First-principles data

| Crystal | Space group | Method | Result |
|---|---|---|---|
| intermetallic Sr2MgIrGa2 | Ibam, no. 72 | DFT (r2SCAN) | mean net atomic charge of Sr from Bader analysis 1.26 e; mean net atomic charge of Mg from Bader analysis 1.38 e; mean net atomic charge of Ir from Bader analysis -1.41 e; mean net atomic charge of Ga from Bader analysis -1.24 e |
| intermetallic Au5Zn4In | P4/mmm, no. 123 | DFT (r2SCAN) | mean net atomic charge of Au from Bader analysis -0.63 e; mean net atomic charge of Zn from Bader analysis 0.63 e; mean net atomic charge of In from Bader analysis 0.62 e |
| NiPd2Sn4 | R-3m | DFT (r2SCAN) | mean net atomic charge of Ni from Bader analysis -0.32 e; mean net atomic charge of Pd from Bader analysis -0.75 e; mean net atomic charge of Sn from Bader analysis 0.45 e |
| thallium scandium iodide TlScI4 | C2/m, no. 12 | r2SCAN+rVV10 | mean net atomic charge of Tl from Bader analysis 0.60 e; mean net atomic charge of Sc from Bader analysis 1.80 e; mean net atomic charge of I from Bader analysis -0.60 e |
| lanthanum indium bromide LaInBr4 | R-3m, no. 166 | r2SCAN+rVV10 | mean net atomic charge of La from Bader analysis 2.03 e; mean net atomic charge of In from Bader analysis 0.78 e; mean net atomic charge of Br from Bader analysis -0.70 e |
| CoNiPt6 | P4/mmm | DFT (r2SCAN) | mean net atomic charge of Co from Bader analysis 0.79 e; mean net atomic charge of Ni from Bader analysis 0.53 e; mean net atomic charge of Pt from Bader analysis -0.22 e |
| intermetallic La12ZrCo7 | R-3, no. 148 | DFT (r2SCAN) | mean net atomic charge of La from Bader analysis 0.74 e; mean net atomic charge of Zr from Bader analysis 1.09 e; mean net atomic charge of Co from Bader analysis -1.42 e |
| intermetallic Ca2Rh2GaSn3 | Cm, no. 8 | DFT (r2SCAN) | mean net atomic charge of Ca from Bader analysis 1.38 e; mean net atomic charge of Rh from Bader analysis -1.19 e; mean net atomic charge of Ga from Bader analysis -0.03 e; mean net atomic charge of Sn from Bader analysis -0.11 e |